Computed values

Crystal & Space group & Case & Functional & Remark & Result \\
\hline
SrCa2BiN & P4/mmm & - & r2SCAN shifted to the HSE06 gap+SOC & - & calculated onset above band gap 0.08 eV; onset of direct absorption at 10 per μm 1.95 eV; direct absorption at 589 nm 13 per μm; efficiency of an ideal solar cell 0.5 μm thick by direct absorption 15.2 % \\
cubic Nb₃Zn & Pm3̄m & - & GGA-PBEsol & - & lowest optical phonon at the zone centre (negative if imaginary) 182.9 cm⁻¹ \\
orthorhombic BaCrF₅ & P2₁2₁2₁ & - & r2SCAN, with HSE06's ε∞ & - & static dielectric constant 8.3 \\
tetragonal ordered Rb₂Te₀.₈S₀.₂ & I4/m & - & r2SCAN+rVV10 & - & nearest neighbours (Rb–S) 3.43 Å; nearest neighbours (Rb–Te) 3.63 Å \\
rhombohedral Zr₂PdN & R3̄m & - & r2SCAN+rVV10 & - & formation energy -1.22 eV per atom \\
rhombohedral CaPdCu₂ & R3m & - & GGA-PBEsol & - & bulk modulus 61 GPa \\
rhombohedral Cu₃As₂ & R3̄m & - & r2SCAN+rVV10 & - & volume 16.0 Å³ per atom \\
trigonal BaSb₂O₆ & P3̄1m & K_Ba & r2SCAN with HSE06 band edges & further charges may be stable & emission width at 300 K (electron capture at charge 0) 0.69 eV \\
W & Im-3m & dilute Ba solute & r²SCAN & it replaces W & heat of solution from its element 7.49 eV; heat of solution at saturation 7.49 eV; change of volume 7.4 Å³ per solute atom; strongest binding with a neighbouring vacancy 2.44 eV \\
rhombohedral ordered Hg₀.₅Zn₀.₅Se & R3m & - & r²SCAN & without LO-TO splitting & highest zone-center phonon 208 cm⁻¹ \\
BaCrTeO6 & C2 & - & r²SCAN & - & electrons per atom (filled shells, Te 5p) 1.2; band centre from the valence band top (filled shells, Te 5p) -5.95 eV; electrons per atom (filled shells, O 2p) 5.0; band centre from the valence band top (filled shells, O 2p) -3.14 eV \\
tetragonal Zr₆AgAuZn₄ & I4/mmm & - & GGA-PBEsol & doubtful: the cells may differ in a second way, such as a distortion that only some of them made, so their differences needn't come from the stated change & mean distance to the nearest neighbour 2.883 Å \\
orthorhombic Sr₂LaGaO₅ & Fmmm & - & r²SCAN & - & shear modulus 60 GPa; Young's modulus 152 GPa \\
hexagonal Zr₅BSn₃ & P6₃/mcm & -0.5% uniaxial strain along [1-100] & PET-OMat-S (machine-learned potential) & - & volume 20.5 Å³ per atom \\
Sb3AsS6 & Pmc21 & - & r2SCAN+SOC & The undoped crystal's own electrons and holes change the coefficient by 10 μV/K or more up to 10¹⁸ per cm³ at 900 K, and the second set's often at heavier doping and lower temperature too. Those values hang on the gap, and on giving electrons and holes the same relaxation time. r2SCAN usually makes a gap too narrow. HSE06 gives these bands a gap of 1.42 eV & undoped conductivity over relaxation time (a, 600 K) 0.00085 ×10¹⁸ per Ω m s; undoped conductivity over relaxation time (a, 900 K) 0.041 ×10¹⁸ per Ω m s; undoped conductivity over relaxation time (b, 600 K) 0.00019 ×10¹⁸ per Ω m s; undoped conductivity over relaxation time (b, 900 K) 0.0074 ×10¹⁸ per Ω m s; undoped conductivity over relaxation time (c, 600 K) 0.00012 ×10¹⁸ per Ω m s; undoped conductivity over relaxation time (c, 900 K) 0.0049 ×10¹⁸ per Ω m s \\
tetragonal LaScAl₂O₆ & P4/mmm & 1 + 1 superlattice & MACE-MPA-0 (machine-learned potential) & - & volume 10.4 Å³ per atom \\
rhombohedral ordered Mg₀.₅Cd₀.₅Se & R3m & Al_Mg & HSE & - & transition level above valence band (+1/0) 2.27 eV; transition level below conduction band (+1/0) 0.04 eV \\
Zr3As2 & Pnma & - & r²SCAN & - & nearest neighbours (Zr–As) 2.70 Å \\
orthorhombic ZrAg₄ & Immm & (001) surface plane, 7.3 Å film & r2SCAN+SOC & doubtful: it includes the strain energy of another functional's geometry & surface energy 0.95 J/m² \\
trigonal SrCd₂Sb₂ & P3̄m1 & negative charge carriers (e⁻) & r2SCAN+SOC & The undoped crystal's own electrons and holes change the coefficient by 10 μV/K or more up to 10¹⁹ per cm³ at 600 K and up to 10¹⁹ at 900 K, and the second set's often at heavier doping and lower temperature too. Those values hang on the gap, and on giving electrons and holes the same relaxation time. r2SCAN usually makes a gap too narrow. HSE06 gives these bands a gap of 0.40 eV & highest power factor over relaxation time (300 K) 6.0 ×10¹⁰ W/(m K² s); highest power factor over relaxation time (600 K) 21 ×10¹⁰ W/(m K² s); highest power factor over relaxation time (900 K) 41 ×10¹⁰ W/(m K² s) \\
tetragonal ScCuIn₅ & P4/mmm & - & r²SCAN & - & colour CIELAB (L*) 86; colour CIELAB (a*) 1; colour CIELAB (b*) 1; colour CIELAB (C*) 1 \\
cubic Au₂TiAl & Fm3̄m & - & r²SCAN & - & plasma frequency 4.66 eV; rms Fermi velocity 5.72 ×10⁵ m/s; resistivity times mean free path 13.4 ×10⁻¹⁶ Ω m² \\
orthorhombic ordered Zn₀.₂Hg₀.₈S₀.₂Se₀.₈ & Imm2 & on the lattice of ZnCd4SSe4 & HSE & - & calculated band gap 0.27 eV \\
ErYO2Br2 & P4mm & - & r2SCAN+rVV10 & 4f levels left out & energy above hull 1 meV/atom; density 6.24 g/cm³ \\